First-principles data

## orthorhombic RhBi3 (Pnma)
r2SCAN+rVV10 results
mean Bader charge (Rh): -0.62 e
mean Bader charge (Bi): 0.21 e

## ferroelectric LiNbO3 (R3c), Na_Li defect, in the growth environment that most promotes this defect
r2SCAN with HSE06 band edges results
formation energy with Fermi level at valence band top (charge +3): -2.32 eV
formation energy with Fermi level at valence band top (charge 0): 0.50 eV

## orthorhombic Cu2CdSiS2Se2 (Fmm2), under an applied pressure of 2 GPa
hybrid DFT (HSE06) results
lowest optical phonon at the zone centre (negative if imaginary): 51.36 cm⁻¹

## triclinic CaV2O4 (P1)
r2SCAN+U results
bulk over shear modulus: 3.87
longitudinal sound speed: 7.11 km/s
transverse sound speed: 3.12 km/s
mean sound speed: 3.52 km/s
Debye temperature: 457 K
minimum lattice thermal conductivity: 1.4 W/(m K)

## orthorhombic SrYNi10 (Pmmm)
DFT (r2SCAN) results
nearest neighbours (Ni–Ni): 2.38 Å
nearest neighbours (Y–Ni): 2.78 Å
nearest neighbours (Sr–Ni): 2.88 Å

## TaCrIr2 (I4/mmm)
r2SCAN + SOC results
magnetic anisotropy constant: 4.78 MJ/m³
magnetic anisotropy energy: 1.8 meV per magnetic atom

## triclinic C7H6FNS (P-1)
hybrid DFT (HSE06) results
calculated band gap: 2.89 eV

## tetragonal K5LiO2S (P4/mmm)
r2SCAN+rVV10 results
energy above hull: 39 meV/atom
cohesive energy: 2.99 eV/atom
density: 1.90 g/cm³

## ZrSi on AlP(110)
r2SCAN with HSE06 band edges results
remark: this method failed a lab check: a barrier's change between two contacts on one III–V crystal; this method failed a lab check: a barrier's change between two nitrides or other such compounds on Si or Ge
electron barrier: 0.86 eV
hole barrier: 1.40 eV

## trigonal Sr3Mn2GaO9 (P-3m1)
hybrid DFT (HSE06) results
calculated band gap: 0.00 eV

## tetragonal ZnMn(SeO4)2 (I-4m2)
r2SCAN+U results
quadrupole coupling size (Mn): 0.157 MHz
highest NQR line (Mn): 0.046 MHz

## orthorhombic FeHfF6 (Immm)
r2SCAN+U results
Neel temperature: 1.8 K
mean field temperature: 3.8 K
Curie Weiss temperature: -4.0 K
magnon bandwidth: 0.53 meV

## LiNdTiO4 (P4/nmm)
DFT (r2SCAN) results
mean on site force constant (Li): 66 N/m
mean on site force constant (Nd): 219 N/m
mean on site force constant (Ti): 455 N/m
mean on site force constant (O): 195 N/m

## Sr2Ta2O7(010) (Cmcm) grown on Ge(110) (Fd-3m)
r2SCAN+rVV10 with HSE06 band edges results
valence offset (film less substrate): -4.23 eV
conduction offset (film less substrate): -0.545 eV

## CaGa2S4 (Fddd), Ga on S's site, site 32h at 0.0 0.34 0.5
r2SCAN with HSE06 band edges results
remark: further charges may be stable
unpaired electrons (charge +3): 0.00
unpaired electrons (charge +2): 1
unpaired electrons (charge +1): 0.00
unpaired electrons (charge -1): 0.00
unpaired electrons (charge -2): 1
unpaired electrons (charge -3): 0.00

## monoclinic C12H10N2NiO4 (C2/c)
r2SCAN+rVV10 results
elastic constant (C46): -2.6 GPa